First-principles data

With r2SCAN, we obtain for CsSbO(OH)4 (space group P-1) a total magnetic moment per formula unit of 0.00 μB. With r2SCAN+U, we obtain for K2LiCrF6 (space group Fm-3m) (remark: the magnetic order is undecided) a total magnetic moment per formula unit of 0.00 μB. Calculations on orthorhombic CrSbO4 (space group No. 65) with r2SCAN yield a total magnetic moment per formula unit of 0.00 μB. Calculations on AgHg2BS4 (space group Pmn21) with HSE06 yield a total magnetic moment per formula unit of 0.00 μB. Calculations on rhombohedral BiBeSrH (space group No. 166) with r2SCAN yield a total magnetic moment per formula unit of 0.00 μB. Calculations on Cs4Ni3Cr3S8 (space group Cmm2) with PBE yield a total magnetic moment per formula unit of 0.00 μB. With r2SCAN, we obtain for monoclinic RhLiF5 (space group No. 15) a total magnetic moment per formula unit of 0.00 μB. Calculations on orthorhombic Zn3K2S4 (space group No. 72) with r2SCAN yield a total magnetic moment per formula unit of 0.00 μB.